First-principles data

With HSE06 with spin–orbit coupling, we obtain for mobile electrons in CsNaTe in P4/nmm a thermopower at 900 K for a doping level of 1e+18 cm⁻³ of -452 μV K⁻¹, a thermopower at 900 K for a doping level of 1e+19 cm⁻³ of -259 μV K⁻¹ and a thermopower at 900 K for a doping level of 1e+20 cm⁻³ of -113 μV K⁻¹.

Calculations on mobile electrons in Ba2SmNbO6 in Fm-3m with r2SCAN with spin–orbit coupling yield a thermopower at 900 K for a doping level of 1e+18 cm⁻³ of -768 μV K⁻¹, a thermopower at 900 K for a doping level of 1e+19 cm⁻³ of -570 μV K⁻¹, a thermopower at 900 K for a doping level of 1e+20 cm⁻³ of -371 μV K⁻¹ and a thermopower at 900 K for a doping level of 1e+21 cm⁻³ of -175 μV K⁻¹.

Calculations on mobile electrons in monoclinic InSe with r2SCAN with spin–orbit coupling yield a thermopower at 900 K for a doping level of 1e+18 cm⁻³ of -628 μV K⁻¹, a thermopower at 900 K for a doping level of 1e+19 cm⁻³ of -432 μV K⁻¹, a thermopower at 900 K for a doping level of 1e+20 cm⁻³ of -252 μV K⁻¹ and a thermopower at 900 K for a doping level of 1e+21 cm⁻³ of -122 μV K⁻¹.

Calculations on mobile electrons in La3TiP5 in P6_3/mcm with r2SCAN with spin–orbit coupling (remark: The undoped crystal's own electrons and holes change the coefficient by 10 μV/K or more up to 10²¹ per cm³ at 300 K, up to 10²¹ at 600 K and up to 10²¹ at 900 K, and the second set's often at heavier doping and lower temperature too. Those values, of which some even have their sign reversed, hang on the overlap, and on giving electrons and holes the same relaxation time. r2SCAN can close a real gap. HSE06 gives these bands no gap) yield a thermopower at 900 K for a doping level of 1e+18 cm⁻³ of 25 μV K⁻¹, a thermopower at 900 K for a doping level of 1e+19 cm⁻³ of 25 μV K⁻¹, a thermopower at 900 K for a doping level of 1e+20 cm⁻³ of 25 μV K⁻¹ and a thermopower at 900 K for a doping level of 1e+21 cm⁻³ of 29 μV K⁻¹.

Calculations on mobile electrons in MgB12C2 in Imma with r2SCAN with spin–orbit coupling yield a thermopower at 900 K for a doping level of 1e+18 cm⁻³ of -697 μV K⁻¹, a thermopower at 900 K for a doping level of 1e+19 cm⁻³ of -499 μV K⁻¹, a thermopower at 900 K for a doping level of 1e+20 cm⁻³ of -302 μV K⁻¹ and a thermopower at 900 K for a doping level of 1e+21 cm⁻³ of -119 μV K⁻¹.

Calculations on holes in C6H6N4O3Pb in P-1 with r2SCAN with spin–orbit coupling yield a thermopower at 900 K for a doping level of 1e+18 cm⁻³ of 778 μV K⁻¹, a thermopower at 900 K for a doping level of 1e+19 cm⁻³ of 580 μV K⁻¹, a thermopower at 900 K for a doping level of 1e+20 cm⁻³ of 381 μV K⁻¹ and a thermopower at 900 K for a doping level of 1e+21 cm⁻³ of 181 μV K⁻¹.

With HSE06 with spin–orbit coupling, we obtain for electrons in Cd7ZnTe8 in F-43m a thermopower at 900 K for a doping level of 1e+18 cm⁻³ of -354 μV K⁻¹ and a thermopower at 900 K for a doping level of 1e+19 cm⁻³ of -173 μV K⁻¹.

With HSE06 with spin–orbit coupling, we obtain for mobile electrons in β-TaON a thermopower at 900 K for a doping level of 1e+18 cm⁻³ of -668 μV K⁻¹, a thermopower at 900 K for a doping level of 1e+19 cm⁻³ of -470 μV K⁻¹, a thermopower at 900 K for a doping level of 1e+20 cm⁻³ of -282 μV K⁻¹ and a thermopower at 900 K for a doping level of 1e+21 cm⁻³ of -142 μV K⁻¹.

Calculations on hole transport in Mg2ScO2(BO3) in Pbam with r2SCAN with spin–orbit coupling yield a thermopower at 900 K for a doping level of 1e+18 cm⁻³ of 828 μV K⁻¹, a thermopower at 900 K for a doping level of 1e+19 cm⁻³ of 630 μV K⁻¹, a thermopower at 900 K for a doping level of 1e+20 cm⁻³ of 432 μV K⁻¹ and a thermopower at 900 K for a doping level of 1e+21 cm⁻³ of 239 μV K⁻¹.

With HSE06 with spin–orbit coupling, we obtain for mobile electrons in AgMg2AlSe4 in I-42m a thermopower at 900 K for a doping level of 1e+18 cm⁻³ of -427 μV K⁻¹, a thermopower at 900 K for a doping level of 1e+19 cm⁻³ of -235 μV K⁻¹ and a thermopower at 900 K for a doping level of 1e+20 cm⁻³ of -85 μV K⁻¹.

With HSE06 with spin–orbit coupling, we obtain for mobile electrons in AgBiMo2O8 in I-4 a thermopower at 900 K for a doping level of 1e+18 cm⁻³ of -744 μV K⁻¹, a thermopower at 900 K for a doping level of 1e+19 cm⁻³ of -546 μV K⁻¹, a thermopower at 900 K for a doping level of 1e+20 cm⁻³ of -348 μV K⁻¹ and a thermopower at 900 K for a doping level of 1e+21 cm⁻³ of -160 μV K⁻¹.

Calculations on hole transport in As2P in C2/m with HSE06 with spin–orbit coupling yield a thermopower at 900 K for a doping level of 1e+18 cm⁻³ of 668 μV K⁻¹, a thermopower at 900 K for a doping level of 1e+19 cm⁻³ of 470 μV K⁻¹, a thermopower at 900 K for a doping level of 1e+20 cm⁻³ of 277 μV K⁻¹ and a thermopower at 900 K for a doping level of 1e+21 cm⁻³ of 114 μV K⁻¹.